DFT results

Task: estimate the MACE-MPA-0 (machine-learned potential) result for Hg<sub>4</sub>SSe<sub>3</sub> (space group R3m) (on the lattice of Cd4SSe3).
Answer: minimum optical phonon frequency ω<sub>min</sub> at the Γ point (imaginary modes negative) 16.62 1/cm

Q: What does PBEsol give for WNbSiC<sub>3</sub> (space group P3m1) (+1.6% biaxial strain in the (10-10) plane, other dimensions held)?
A: The minimum optical phonon frequency ω<sub>min</sub> at the Γ point (imaginary modes negative) is 83.95 1/cm.

Task: estimate the r²SCAN result for AsGaS4 (space group No. 82) (at 1.5 GPa).
Answer: minimum optical phonon frequency ω<sub>min</sub> at the Γ point (imaginary modes negative) 98.96 1/cm, mean high-frequency relative permittivity 5.781, zero-frequency electronic refractive index (directional average) 2.404 and birefringence (n<sub>e</sub> − n<sub>o</sub>) 0.083

Q: What does HSE06 give for RbBrF2 (space group R-3m)?
A: The minimum optical phonon frequency ω<sub>min</sub> at the Γ point (imaginary modes negative) is 67.60 1/cm.